{"formula": "tetragonal In2Co4SrGe4", "sg": "I-42m", "xc": "DFT-r2SCAN", "mean atoms-in-molecules (AIM) charge on Sr [e]": 1.32, "mean atoms-in-molecules (AIM) charge on Co [e]": -0.33, "mean atoms-in-molecules (AIM) charge on In [e]": 0.42, "mean atoms-in-molecules (AIM) charge on Ge [e]": -0.21}